r2SCAN meta-GGA predicts that CrFeRh in I4mm has a second-order elastic constant C11 of 206 GPa, a second-order elastic constant C12 of 163 GPa, a second-order elastic constant C13 of 112 GPa, a second-order elastic constant C33 of 261 GPa, a second-order elastic constant C44 of 104 GPa and a second-order elastic constant C66 of 123 GPa.
r2SCAN meta-GGA gives Ba2YPdO6 in Fm-3m a second-order elastic constant C11 of 278 GPa, a second-order elastic constant C12 of 71.7 GPa and a second-order elastic constant C44 of 60.4 GPa.
r2SCAN+rVV10 gives La6RuTe5 in C2/m a second-order elastic constant C44 of 37.9 GPa, a second-order elastic constant C55 of 40.7 GPa, a second-order elastic constant C66 of 28.9 GPa, a second-order elastic constant C15 of -13.6 GPa, a second-order elastic constant C25 of 13.9 GPa and a second-order elastic constant C35 of 0.3 GPa.
r2SCAN meta-GGA predicts that Cs2NaRhH6 in P-3m1 has a second-order elastic constant C11 of 26.0 GPa, a second-order elastic constant C12 of 9.4 GPa, a second-order elastic constant C13 of -2.0 GPa, a second-order elastic constant C33 of 45.0 GPa, a second-order elastic constant C44 of 3.2 GPa and a second-order elastic constant C14 of 0.3 GPa.
r2SCAN+rVV10 gives C18H32Cl2N12O4Zn in P-1 a second-order elastic constant C45 of 0.2 GPa, a second-order elastic constant C46 of -0.5 GPa and a second-order elastic constant C56 of 1.6 GPa.
r2SCAN+U gives Rb2CrF5 in Pnma a second-order elastic constant C11 of 59.9 GPa, a second-order elastic constant C12 of 23.0 GPa, a second-order elastic constant C13 of 21.2 GPa, a second-order elastic constant C22 of 86.7 GPa, a second-order elastic constant C23 of 26.7 GPa and a second-order elastic constant C33 of 64.6 GPa.
r2SCAN meta-GGA gives TiTa2Pt in P4_2/mmc a second-order elastic constant C11 of 447 GPa, a second-order elastic constant C12 of 111 GPa, a second-order elastic constant C13 of 111 GPa, a second-order elastic constant C33 of 425 GPa, a second-order elastic constant C44 of 92.5 GPa and a second-order elastic constant C66 of 95.4 GPa.
r2SCAN meta-GGA predicts that FeNi4Ir2 in C2/m has a second-order elastic constant C44 of 150 GPa, a second-order elastic constant C55 of 90.9 GPa, a second-order elastic constant C66 of 146 GPa, a second-order elastic constant C15 of -38.3 GPa, a second-order elastic constant C25 of -0.3 GPa and a second-order elastic constant C35 of 27.4 GPa.
r2SCAN meta-GGA gives ScTi3S6 in P-1 a second-order elastic constant C45 of 0.4 GPa, a second-order elastic constant C46 of -1.5 GPa and a second-order elastic constant C56 of -0.8 GPa.
r2SCAN+rVV10 gives PdPt5Se12 in C2/m a second-order elastic constant C11 of 152 GPa, a second-order elastic constant C12 of 54.3 GPa, a second-order elastic constant C13 of 23.6 GPa, a second-order elastic constant C22 of 152 GPa, a second-order elastic constant C23 of 23.7 GPa and a second-order elastic constant C33 of 33.6 GPa.
r2SCAN meta-GGA gives Ca2Sc2Sb2O in I4/mmm a second-order elastic constant C11 of 124 GPa, a second-order elastic constant C12 of 56.8 GPa, a second-order elastic constant C13 of 40.7 GPa, a second-order elastic constant C33 of 92.1 GPa, a second-order elastic constant C44 of 37.6 GPa and a second-order elastic constant C66 of 43.2 GPa.
r2SCAN meta-GGA gives Sc4MgAg3 in Pmmm a second-order elastic constant C11 of 103 GPa, a second-order elastic constant C12 of 64.2 GPa, a second-order elastic constant C13 of 64.4 GPa, a second-order elastic constant C22 of 130 GPa, a second-order elastic constant C23 of 34.1 GPa and a second-order elastic constant C33 of 133 GPa.
r2SCAN meta-GGA predicts that Ca2AgGa6 in C2/m has a second-order elastic constant C44 of 32.7 GPa, a second-order elastic constant C55 of 29.5 GPa, a second-order elastic constant C66 of 23.8 GPa, a second-order elastic constant C15 of 7.8 GPa, a second-order elastic constant C25 of 0.4 GPa and a second-order elastic constant C35 of -0.7 GPa.
r2SCAN meta-GGA gives La3Co4Ni2 in C2/m a second-order elastic constant C44 of 28.7 GPa, a second-order elastic constant C55 of 41.4 GPa, a second-order elastic constant C66 of 28.0 GPa, a second-order elastic constant C15 of -3.0 GPa, a second-order elastic constant C25 of -11.9 GPa and a second-order elastic constant C35 of -8.9 GPa.
r2SCAN+rVV10 predicts that Ca2Co in C2/m has a second-order elastic constant C11 of 46.4 GPa, a second-order elastic constant C12 of 9.4 GPa, a second-order elastic constant C13 of 16.7 GPa, a second-order elastic constant C22 of 54.6 GPa, a second-order elastic constant C23 of 8.1 GPa and a second-order elastic constant C33 of 26.4 GPa.
r2SCAN meta-GGA predicts that La2Mg4RhCu in Amm2 has a second-order elastic constant C44 of 20.9 GPa, a second-order elastic constant C55 of 32.8 GPa and a second-order elastic constant C66 of 47.1 GPa.
r2SCAN meta-GGA gives Mn4Se2S3 in C2/m a second-order elastic constant C11 of 100 GPa, a second-order elastic constant C12 of 42.6 GPa, a second-order elastic constant C13 of 32.5 GPa, a second-order elastic constant C22 of 121 GPa, a second-order elastic constant C23 of 39.6 GPa and a second-order elastic constant C33 of 96.3 GPa.
r2SCAN meta-GGA predicts that Ti4WIn3 in P4/mmm has a second-order elastic constant C11 of 178 GPa, a second-order elastic constant C12 of 90.8 GPa, a second-order elastic constant C13 of 91.5 GPa, a second-order elastic constant C33 of 126 GPa, a second-order elastic constant C44 of 81.6 GPa and a second-order elastic constant C66 of 62.3 GPa.
r2SCAN meta-GGA predicts that Lu4Hf3O12 in P-1 has a second-order elastic constant C44 of 98.3 GPa, a second-order elastic constant C55 of 96.1 GPa, a second-order elastic constant C66 of 99.6 GPa, a second-order elastic constant C14 of -11.1 GPa, a second-order elastic constant C15 of 0.9 GPa and a second-order elastic constant C16 of 3.4 GPa.
r2SCAN meta-GGA predicts that Sr5Ti2N6 in C2/c has a second-order elastic constant C46 of -3.3 GPa.
r2SCAN+rVV10 predicts that WOI2Br2 in C2/m has a second-order elastic constant C46 of 0.5 GPa.
r2SCAN meta-GGA predicts that Sc4AsPTe2 in P2/m has a second-order elastic constant C46 of 16.1 GPa.
r2SCAN+U gives NiP4O11 (nickel ultraphosphate) in P2_1/c a second-order elastic constant C44 of 30.0 GPa, a second-order elastic constant C55 of 40.5 GPa, a second-order elastic constant C66 of 30.8 GPa, a second-order elastic constant C15 of -12.3 GPa, a second-order elastic constant C25 of -4.2 GPa and a second-order elastic constant C35 of -29.5 GPa.
r2SCAN meta-GGA predicts that Y2FeNi in Amm2 has a second-order elastic constant C11 of 109 GPa, a second-order elastic constant C12 of 56.1 GPa, a second-order elastic constant C13 of 48.4 GPa, a second-order elastic constant C22 of 90.9 GPa, a second-order elastic constant C23 of 61.8 GPa and a second-order elastic constant C33 of 91.3 GPa.